DFT results

[DFT (PBEsol)] orthorhombic silver(III) fluoride (Pnma, orthorhombic): cell volume V (16 atoms) = 258.4 Å³, volume per atom = 16.15 Å³
[DFT (PBEsol)] tetragonal SRO327: unit-cell volume = 307.9 Å³, number of formula units Z = 2, volume per atom = 12.83 Å³
[r2SCAN meta-GGA] tetragonal BaSrNb2O6 (P4/mmm, tetragonal): unit cell volume = 134.7 Å³, number of formula units Z = 1
[PET-MAD-S 1.6 (machine-learned potential)] HfTiGaSi2 (Cm): cell volume V = 159.2 Å³, number of formula units Z = 2
[MACE-MPA-0 (machine-learned potential)] orthorhombic LuScMn2Ru2Ge4 (C222, orthorhombic): unit cell volume = 335.7 Å³, number of atoms in the cell = 20
[r²SCAN+U+rVV10] trigonal CsTmMnCl6 (P312, trigonal): unit cell volume (Z = 1) = 295.4 Å³
[PET-OMat-S (machine-learned potential)] TaNbO5 (P2/m): volume of the conventional unit cell = 200.1 Å³, number of atoms in the cell = 14
[GFN1-xTB (tight binding)] graphite (carbon) (P6_3/mmc, hexagonal): cell volume V = 34.21 Å³, number of atoms in the cell = 4
[PET-OMat-S+D3(BJ) (machine-learned potential)] rhombohedral GaAlN2 (R-3m, rhombohedral): unit-cell volume (hexagonal axes) = 106.2 Å³, number of atoms in the cell = 12
[r2SCAN meta-GGA] tetragonal ScTa2Pt9 (P4/mmm, tetragonal): unit cell volume (12 atoms) = 188.4 Å³
[DFT-LDA] trigonal titanium disulphide (P-3m1, trigonal): unit cell volume (Z = 1) = 51.79 Å³
[PET-OMat-S (machine-learned potential)] tetragonal Co2NiPtSi8 (I4/mmm, tetragonal): unit cell volume = 329.0 Å³, number of formula units Z = 2, volume per atom = 13.71 Å³
[HSE06 hybrid DFT] MgAl2O4 (R3m): unit cell volume (hexagonal axes, 168 atoms) = 1583 Å³, volume per atom = 9.420 Å³
[CHGNet 0.3.0 (machine-learned potential)] B-diniobium pentoxide (C2/c, monoclinic): cell volume V (Z = 4) = 359.8 Å³
[DFT-LDA] orthorhombic Zn7S6Se (Imm2, orthorhombic): unit cell volume (Z = 2) = 535.4 Å³
[r2SCAN meta-GGA] orthorhombic TiRu2IrAl2 (Cmmm, orthorhombic): conventional cell volume (Z = 2) = 164.5 Å³